| crystal | space group | method | result |
|---|---|---|---|
| TaPt8 | I4/mmm | GFN1-xTB (tight binding) | volume of the unit cell 298.8 Å³; number of formula units Z 2 |
| ScAu₂Ga | No. 225 | r2SCAN+rVV10 | conventional cell volume 279.2 Å³; number of formula units Z 4 |
| ordered Sc₀.₂₅In₀.₅Al₀.₂₅N | No. 65 | SevenNet-0 (machine-learned potential) | cell volume V 187.0 Å³; number of atoms in the cell 16 |
| bismuth scandium oxide (BiScO₃) | No. 62 | r2SCAN | unit cell volume (Z = 16) 1096 Å³ |
| Be₄TeO₃ | No. 38 | TM | cell volume (Z = 2) 164.5 Å³; volume per atom 10.28 Å³ |
| trirutile nickel tantalate | - | B3LYP | cell volume 208.6 Å³; number of atoms in the cell 18; volume per atom 11.59 Å³ |
| Li3Ti2Ir3B | R3m | PET-OMat-S (machine-learned potential) | conventional cell volume (hexagonal axes, 27 atoms) 349.1 Å³ |
| PdNi | No. 221 | MEAM (force field) | volume of the conventional unit cell 26.16 Å³; number of formula units Z 1 |
| Pd₅BiSe₂ | No. 139 | r2SCAN | unit cell volume 315.7 Å³; number of formula units Z 2; volume per atom 19.73 Å³ |
| hafnium(IV) sulfide (HfS₂) | No. 141 | r2SCAN | unit cell volume (Z = 4) 283.0 Å³ |
| FeIr₄Ni₂Pd | No. 6 | SevenNet-0 (machine-learned potential) | unit-cell volume 107.3 Å³; number of atoms in the cell 8 |
| MgNi₂O₄ | No. 57 | r2SCAN+U | volume of the unit cell 251.2 Å³; number of formula units Z 4 |
| In₆CN₂ | No. 12 | vdW-DF3-opt1 | unit cell volume (Z = 2) 310.8 Å³; volume per atom 17.27 Å³ |
| elpasolite Cs2KInF6 | Fm-3m | PBE | unit cell volume 841.4 Å³; number of formula units Z 4 |
| Li₂AuGa | No. 216 | MACE-MPA-0 (machine-learned potential) | unit-cell volume 242.8 Å³; number of formula units Z 4 |
| wurtzite indium monoantimonide | No. 186 | PBEsol | volume of the unit cell (4 atoms) 138.6 Å³ |
| MoIrGe | F-43m | LDA | unit cell volume (Z = 4) 200.9 Å³ |
| Cd₅PbSe₆ | No. 12 | r2SCAN | conventional cell volume 575.3 Å³; number of atoms in the cell 24; volume per atom 23.97 Å³ |
| SrCaCu4Al6 | P6/mmm | r2SCAN | unit cell volume 208.9 Å³; number of formula units Z 1 |
| WPt₂Cu | No. 65 | HSE06 | unit cell volume 114.9 Å³; number of formula units Z 2; volume per atom 14.36 Å³ |
| Sc₂ZrN₃ | No. 139 | PBEsol | volume of the conventional unit cell 136.1 Å³; number of atoms in the cell 12; volume per atom 11.34 Å³ |
| CoNiCuAl3 | P3m1 | PBEsol | cell volume V 71.63 Å³; number of atoms in the cell 6; volume per atom 11.94 Å³ |
| VSn₄S₆Se₄ | No. 156 | rVV10 | conventional cell volume 357.8 Å³; number of formula units Z 1 |
| TlScO₂ | No. 166 | r2SCAN | conventional cell volume (hexagonal axes, 12 atoms) 175.1 Å³ |
| SrZn₂P₂ | No. 62 | r2SCAN | unit-cell volume (20 atoms) 399.8 Å³ |
| rhombohedral dibismuth tritelluride | - | CHGNet 0.3.0+D3(BJ) (machine-learned potential) | volume of the conventional unit cell (hexagonal axes) 502.8 Å³; number of formula units Z 3 |
| zinc-blende aluminum monophosphide | No. 216 | PBEsol | volume of the conventional unit cell (8 atoms) 163.4 Å³ |
| B2 ScRu | Pm-3m | rev-vdW-DF2 | volume of the conventional unit cell (Z = 1) 32.34 Å³; volume per atom 16.17 Å³ |
| TiTaW₂ | No. 99 | r2SCAN | conventional cell volume (Z = 1) 66.10 Å³; volume per atom 16.53 Å³ |
| β-niobium hemicarbide | No. 162 | HISS | unit-cell volume 123.4 Å³; number of formula units Z 3 |
| rubidium tetrachloropalladate(II) (Rb₂PdCl₄) | No. 123 | PET-MAD-S 1.6+D3(BJ) (machine-learned potential) | conventional cell volume 218.9 Å³; number of formula units Z 1 |
| US2O9 | P-1 | r2SCAN | volume of the conventional unit cell (24 atoms) 343.9 Å³ |